{"compound": "Y3Co7Pt2", "space_group": "R-3m", "method": "r²SCAN", "remark": "another spin order may be lower", "magnetic moment [μB per formula unit]": 9.86}
{"compound": "FrIBr", "space_group": "I4/mmm", "method": "r²SCAN", "total spin moment [μB per formula unit]": 0.00}
{"compound": "CaCuSb", "space_group": "P6_3/mmc", "method": "r2SCAN+rVV10", "total spin moment [μB per formula unit]": 0.00}
{"compound": "CeSeBr", "space_group": "P4/nmm", "method": "WC", "remark": "another spin order may be lower", "total spin moment [μB per formula unit]": 0.98}